* TiV2O7 in Pa-3: DFT (r2SCAN) vibrational entropy at 50 K 21 J/(mol K), vibrational entropy at 100 K 59 J/(mol K), vibrational entropy at 200 K 139 J/(mol K), vibrational entropy at 298 K 205 J/(mol K), vibrational entropy at 600 K 350 J/(mol K), vibrational entropy at 1000 K 469 J/(mol K)
* YBiTe3 in P21/m: r2SCAN+rVV10 vibrational entropy at 50 K 48.5 J/(mol K), vibrational entropy at 100 K 110.0 J/(mol K), vibrational entropy at 200 K 188.5 J/(mol K), vibrational entropy at 298 K 237.0 J/(mol K), vibrational entropy at 600 K 323.0 J/(mol K), vibrational entropy at 1000 K 386.5 J/(mol K)
* MgNi3B2 in P6422: DFT (r2SCAN) vibrational entropy at 50 K 3.6 J/(mol K), vibrational entropy at 100 K 23.4 J/(mol K), vibrational entropy at 200 K 73.2 J/(mol K), vibrational entropy at 298 K 116.4 J/(mol K), vibrational entropy at 600 K 208.2 J/(mol K), vibrational entropy at 1000 K 281.4 J/(mol K)
* KGdGeS4 in P21: r2SCAN+rVV10 vibrational entropy at 50 K 28.7 J/(mol K), vibrational entropy at 100 K 81.9 J/(mol K), vibrational entropy at 200 K 168.7 J/(mol K), vibrational entropy at 298 K 229.6 J/(mol K), vibrational entropy at 600 K 345.1 J/(mol K), vibrational entropy at 1000 K 433.3 J/(mol K)
* AuIn5Se8 in F-43m: r2SCAN+rVV10 vibrational entropy at 50 K 108 J/(mol K), vibrational entropy at 100 K 252 J/(mol K), vibrational entropy at 200 K 458 J/(mol K), vibrational entropy at 298 K 589 J/(mol K), vibrational entropy at 600 K 829 J/(mol K), vibrational entropy at 1000 K 1007 J/(mol K)
* CrSbS in P213: DFT (r2SCAN) vibrational entropy at 50 K 6.9 J/(mol K), vibrational entropy at 100 K 25.8 J/(mol K), vibrational entropy at 200 K 62.4 J/(mol K), vibrational entropy at 298 K 88.5 J/(mol K), vibrational entropy at 600 K 138.6 J/(mol K), vibrational entropy at 1000 K 176.1 J/(mol K)
* hexagonal lithium antimonide (Li3Sb) in P63/mmc: DFT (r2SCAN) vibrational entropy at 50 K 10.8 J/(mol K), vibrational entropy at 100 K 33.6 J/(mol K), vibrational entropy at 200 K 77.2 J/(mol K), vibrational entropy at 298 K 110.0 J/(mol K), vibrational entropy at 600 K 175.2 J/(mol K), vibrational entropy at 1000 K 225.2 J/(mol K)
* chalcopyrite Ga0.5Al0.5N: DFT (r2SCAN) vibrational entropy at 50 K 0.6 J/(mol K), vibrational entropy at 100 K 4.2 J/(mol K), vibrational entropy at 200 K 14.8 J/(mol K), vibrational entropy at 298 K 25.8 J/(mol K), vibrational entropy at 600 K 53.0 J/(mol K), vibrational entropy at 1000 K 76.6 J/(mol K)